With SevenNet-l3i5 (machine-learned potential), we obtain for In₂O₃ [No. 194] (at 2 GPa) a frequency of the lowest Γ-point optical mode (negative values denote imaginary frequencies) of 64.99 cm-1.
With r²SCAN+rVV10 with HSE06 band edges, we obtain for R-3m As(0001) on R-3c GaF3(0001) (remark: this method failed a lab check: a barrier's change between two metals on one substrate) an E_F − E_v at the interface of 7.61 eV.
With r²SCAN+rVV10, we obtain for Fr₂AgBiCl₆ [No. 225] a frequency of the uppermost Cl NQR line of 11.8 MHz.
Calculations on GaAl₂As₃ [No. 156] with HSE12 yield a theoretical min. direct gap of 2.356 eV.
Calculations on SrHfV₂O₈ [No. 12] (-1.5% uniaxial strain along [001]) with PBEsol yield a frequency of the lowest Γ-point optical mode (negative values denote imaginary frequencies) of 44.00 cm-1, a mean clamped-ion dielectric constant of 3.896 and a polarization-averaged long-wavelength refractive index of 1.974.
Calculations on AgMoCl₄ [No. 15] with r²SCAN+U+rVV10 yield a net spin moment of 0.0 μB per atom.
Calculations on W₃C₂ [No. 63] with rev-vdW-DF2 yield a mean density of states in a window of roughly ±0.2 eV centred on E_F of 0.327 states/eV per atom.
With r²SCAN, we obtain for Mg₂Ni₃Zn [No. 194] a Ni 3d partial density of states at the Fermi level per eV per Ni atom of 0.83 and a Zn 3d partial density of states at the Fermi level per eV per Zn atom of 0.021.